When ZrRuFeSi (Imm2, No. 44) is calculated with r2SCAN+rVV10, the unit-cell volume (8 atoms) is 110.1 Å³.